First-principles data

formula  symmetry  functional  result
RhNiSi3Ge  Pm  r2SCAN  unit cell volume 174.1 Å³; number of atoms in the cell 12
Co₂ZrSi₂  I4/mmm, No. 139  PET-OMat-S (machine-learned potential)  cell volume (Z = 2) 135.6 Å³